Crystal  Symmetry  Theory  Remark  Result
rhombohedral CoPd2Cu  #166  DFT (r2SCAN)  -  conventional cell volume (hexagonal axes) 159.6 Å³; number of atoms in the cell 12
tetragonal Co2CuAl  #123  EAM (force field)  -  conventional cell volume (4 atoms) 50.35 Å³
triclinic Sr3Ru3O13  #2  DFT (r2SCAN)  -  conventional cell volume 573.0 Å³; number of formula units Z 2
δ-Ni2Al3  -  MACE-MPA-0 (machine-learned potential)  -  volume of the unit cell (5 atoms) 69.25 Å³
orthorhombic Ti6CrCo5  #65  DFT (r2SCAN)  -  unit-cell volume (Z = 2) 319.2 Å³
tetragonal Ti2NiH2  #139  rev-vdW-DF2  -  cell volume V 96.03 Å³; number of formula units Z 2; volume per atom 9.603 Å³
monoclinic CdCo3O4  #6  DFT (PBE)  not the ground state  cell volume (8 atoms) 103.4 Å³
trigonal Cs2ThCl6  #164  r²SCAN0  -  volume of the conventional unit cell 307.9 Å³; number of atoms in the cell 9
trigonal LaYCN2O2  #156  hybrid DFT (HSE06)  -  volume of the unit cell (Z = 1) 106.4 Å³
rutile NbO2  P42/mnm  DFT (r2SCAN)  -  conventional cell volume (Z = 2) 70.62 Å³; volume per atom 11.77 Å³
tetragonal CuBeTe2  #122  optB86b-vdW  -  unit-cell volume 379.7 Å³; number of atoms in the cell 16
trigonal BaInGeH  #156  r²SCAN+rVV10  -  unit-cell volume (4 atoms) 93.92 Å³
orthorhombic MgSiN2  #26  DFT (r2SCAN)  -  unit cell volume 84.40 Å³; number of atoms in the cell 8; volume per atom 10.55 Å³
trigonal Pd2In3  #164  PET-MAD-S 1.6 (machine-learned potential)  -  volume of the conventional unit cell (Z = 1) 99.65 Å³; volume per atom 19.93 Å³
orthorhombic MgNpRuO6  #35  DFT (r2SCAN)  -  volume of the unit cell (72 atoms) 842.4 Å³
cubic Na3SbS4  -  AM05  -  conventional cell volume (16 atoms) 373.6 Å³
monoclinic Sb2SeSTe  #10  PET-MAD-S 1.6+D3(BJ) (machine-learned potential)  -  unit cell volume 278.6 Å³; number of atoms in the cell 10
MgCdZn2Se4  Pm  DFT (PBE)  -  volume of the unit cell 207.5 Å³; number of formula units Z 1; volume per atom 25.93 Å³
tetragonal TiWO5  #107  vdW-DF-cx  -  cell volume 245.0 Å³; number of formula units Z 2
tetragonal AgZn2BO4  #121  DFT (r2SCAN)  -  cell volume V (16 atoms) 166.1 Å³
tetragonal Al5Ga3N8  #81  PBE+D4  -  cell volume 173.0 Å³; number of formula units Z 1
trigonal PaGeMoO6  #163  r²SCAN+U  -  unit cell volume (Z = 2) 216.5 Å³
trigonal KNaMg2H6  #162  hybrid DFT (HSE06)  -  cell volume (10 atoms) 154.9 Å³; volume per atom 15.49 Å³
orthorhombic PaMnSi2  #63  DFT (r2SCAN)  -  cell volume (16 atoms) 272.0 Å³